First-principles data

formula & symmetry & method & rate of change of the band gap with pressure [meV/GPa] & computed V(dE_g/dV) [eV] & computed dE_g^dir/d ln V [eV] & B [GPa] \\
\hline
triclinic C$_{7}$H$_{20}$ClO$_{2}$PSi$_{2}$ & #2 & r²SCAN+rVV10 & 271 & -2.05 & -2.09 & 7.6 \\